First-principles data

1. tetragonal Ag2CuGaSe4 in No. 82: r2SCAN principal component of the electric field gradient at the copper site -0.05 ×10²¹ V/m², copper electric field gradient (EFG) asymmetry parameter 0.00, Cu NQCC (absolute value) 0.261 MHz, Cu NQR frequency ν_NQR (highest line) 0.130 MHz, principal component of the electric field gradient at the gallium site -0.28 ×10²¹ V/m², gallium electric field gradient (EFG) asymmetry parameter 0.00
2. hexagonal La3Pd2Ga3 in No. 189: r2SCAN interband imaginary permittivity ε″ at 0.5 eV 44, interband imaginary permittivity ε″ at 0.75 eV 53, interband imaginary permittivity ε″ at 1 eV 47, interband imaginary permittivity ε″ at 1.25 eV 39, interband imaginary permittivity ε″ at 1.5 eV 30, interband imaginary permittivity ε″ at 2 eV 16